DFT results

Within r2SCAN+U, CaNiF5 (space group C2/c) is found to have a min ω_opt(Γ) over both magnetic orders of -28 cm-1.